{"formula": "In6GaN7", "sg": "No. 119", "xc": "PBE0+SOC", "calculated widest gap near the Fermi level [eV]": 1.337, "calculated gap between filled and empty levels [eV]": 1.337}
{"formula": "LaIn2BiTe4", "sg": "No. 10", "case": "(001) biaxial strain, ε = +2.4%", "xc": "r²SCAN", "energy relative to the unstrained cell [meV/atom]": 5.769, "mean in-plane stress, positive in tension [GPa]": 1.063}
{"formula": "K3CeY2Se6", "sg": "No. 12", "case": "T/K = 300", "xc": "r2SCAN+rVV10", "cubic forces at classical thermal displacements percent of harmonic": 20, "four phonon percent of heat carrying phonons scattering": 10, "tunnelling percent of conductivity": 7}
{"formula": "(11-20)-oriented Y3Sc2 surface", "sg": "No. 166", "case": "slab thickness = 3.4 Å", "xc": "HSE", "density of states within about 0.2 eV of the Fermi level [states/eV per atom]": 1.704}
{"formula": "B6C", "sg": "No. 166", "case": "V_B^× center, 18h position, fractional coordinates 0.11, 0.89, 0.39, under boron-rich conditions", "xc": "r²SCAN", "defect formation energy [eV]": 3.62}
{"formula": "(1 1 1)-oriented Heusler DyPd2Sn surface", "case": "outermost layer half a plane of Dy, subsurface Pd", "xc": "r²SCAN", "surface energy [J/m2]": 1.33}
{"formula": "Ba3SnS4", "sg": "No. 25", "xc": "r2SCAN+rVV10", "remark": "without LO-TO splitting", "top optical phonon [cm-1]": 246}
{"formula": "pabstite (BaSnSi3O9)", "xc": "r2SCAN shifted to the HSE06 gap", "onset of direct absorption at 1 per μm [eV]": 6.94, "calculated onset above band gap [eV]": 1.14, "onset of direct absorption at 10 per μm [eV]": 7.52, "direct absorption at 589 nm [per μm]": 0.00, "efficiency of an ideal solar cell 0.5 μm thick by direct absorption [%]": 0.0}